Ca₂RhPd₃Ga₄ (space group P4̄m2) by r²SCAN => 4p-projected electron count per Ga site in the occupied bands 2.3, barycentre of the filled part of the Ga 4p band referenced to the Fermi energy -2.98 eV